fluorite-type tin dioxide by GGA-PBE -> unit cell volume (12 atoms) 140.0 Å³
Zn<sub>3</sub>BeTeS<sub>3</sub> [R3m] by r²SCAN -> unit cell volume (hexagonal axes) 485.9 Å³, number of atoms in the cell 24, volume per atom 20.24 Å³
RbTe [P-62m] by SevenNet-0+D3(BJ) (machine-learned potential) (remark: doubtful: it relaxed to a cell whose proportions differ from the given one's by over 8%) -> unit cell volume 531.4 Å³, number of atoms in the cell 12
Sc2AuIn [P4/mmm] by GGA-PBEsol -> unit cell volume 81.24 Å³, number of atoms in the cell 4
SnPtS [R3] by vdW-DF3-opt2 -> unit cell volume (hexagonal axes, 36 atoms) 702.7 Å³
Bi<sub>3</sub>AlTi<sub>5</sub> [P6<sub>3</sub>/mcm] by r²SCAN -> unit cell volume (Z = 2) 345.1 Å³
GaIn<sub>5</sub>Pt<sub>3</sub>Rb [Pmmn] by r²SCAN+rVV10 -> unit cell volume (Z = 2) 485.8 Å³
Ca2In3GaTe8 [Pm] by BLYP -> unit cell volume 541.5 Å³, number of formula units Z 1, volume per atom 38.68 Å³
rhombohedral potassium iodate by SCAN+rVV10 -> unit cell volume (hexagonal axes) 252.4 Å³, number of formula units Z 3
Ca<sub>2</sub>SiTe<sub>2</sub>Se<sub>2</sub> [Cmmm] by mBEEF -> unit cell volume 444.2 Å³, number of formula units Z 2
VBaNa<sub>2</sub>Se<sub>4</sub> [P-42<sub>1</sub>c] by r²SCAN -> unit cell volume 426.4 Å³, number of atoms in the cell 16
ordered InTe<sub>0.5</sub>S<sub>0.5</sub> [Pmn2<sub>1</sub>] by GGA-PBEsol -> unit cell volume 218.9 Å³, number of atoms in the cell 8, volume per atom 27.36 Å³